Computed values

SnGeTe$_{2}$ (P4/mmm) was studied in PET-MAD-S 1.6 (machine-learned potential), where its unit cell volume equals 118.8 Å³, its number of formula units Z equals 1 and its volume per atom equals 29.69 Å³.